According to r2SCAN with spin–orbit coupling, n-type carriers in trigonal CaAg2S2 (space group P-3m1, No. 164) has a peak thermoelectric power factor per relaxation time at room temperature of 1.8 ×10¹⁰ W/(m K² s), a peak thermoelectric power factor per relaxation time at 600 K of 5.0 ×10¹⁰ W/(m K² s) and a peak thermoelectric power factor per relaxation time at 900 K of 9.0 ×10¹⁰ W/(m K² s).
According to DFT (r2SCAN), rhombohedral Y2Co15Ni2 (space group R-3m, No. 166) has a bulk resistivity times mean free path along the axis where the product is largest of 16.6 ×10⁻¹⁶ Ω m² and a spin polarization P of the electric current of 77 %.
At the DFT (r2SCAN) level, monoclinic CaY4S7 (space group Cm, No. 8) (remark: signs depend on the cell's orientation) shows a SHG coefficient d13 of 3.33 pm/V, a SHG coefficient d31 of 3.04 pm/V, a SHG coefficient d33 of -2.75 pm/V, a SHG coefficient d12 of -1.47 pm/V, a SHG coefficient d11 of 1.18 pm/V and a SHG coefficient d32 of -0.47 pm/V.
According to hybrid DFT (HSE06), SrMg2O3 (space group Cmc21) has a theoretical direct band gap of 5.06 eV and a ρ of 3.57 g/cm3.
According to DFT (r2SCAN), trigonal WNiP8 (space group P-31c, No. 163) has a C11 of 306 GPa, a C12 of 73.1 GPa, a C13 of 77.2 GPa, a C33 of 310 GPa, a C44 of 126 GPa and a C15 of 33.9 GPa.
At the r2SCAN+rVV10 level, Fr2Pt3Te4 (space group Fmmm) shows an electron DOS effective mass of 1.4 m₀, a 300 K effective density of conduction-band states N_C of 4.2e+19 per cm³, an E_CB2 − E_CB1 of 0.46 eV, a hole effective mass m_h* of 0.93 m₀, a valence-band density-of-states effective mass of 2.0 m₀ and an effective valence band density of states (300 K) of 7.3e+19 per cm³.
According to DFT (PBEsol), rhombohedral NbAl5 (space group R32, No. 155) has a modulus of rigidity of 85 GPa and a tensile modulus of 204 GPa.
At the DFT (r2SCAN) level, Ba4Ir6O19 (space group I23) shows a modulus of rigidity of 48.3 GPa, a tensile modulus of 128 GPa, a ν of 0.32, a ρ of 7.94 g/cm3, a bulk modulus of elasticity of 121 GPa and a universal anisotropy index A^U of 0.44.